Computed values

KNa2B3O6 (P21/c); DFT (r2SCAN); conventional cell volume (Z = 4): 580.8 Å³
trigonal MgCd2S3 (P3m1); hybrid DFT (HSE06); cell volume: 294.8 Å³; number of formula units Z: 2
orthorhombic Ra4Pb3Sn (Pmm2); DFT (r2SCAN); volume of the conventional unit cell: 357.4 Å³; number of formula units Z: 1
monoclinic Rb2Tb2NpS6 (C2/m); r²SCAN+rVV10; unit-cell volume (Z = 2): 647.9 Å³; volume per atom: 29.45 Å³
rhombohedral Be2Cd3S4Te (R3m); DFT-PBEsol; unit cell volume (hexagonal axes, Z = 3): 662.8 Å³
hexagonal Gd2Au2GaP (P-6m2); DFT-PBEsol; unit-cell volume (Z = 1): 123.0 Å³; volume per atom: 20.50 Å³
hexagonal Li5Pd (P-62m); revTPSS; unit-cell volume (6 atoms): 95.41 Å³; volume per atom: 15.90 Å³
CaTiO3 (P4mm); SevenNet-l3i5+D3(BJ) (machine-learned potential); cell volume V (Z = 1): 58.87 Å³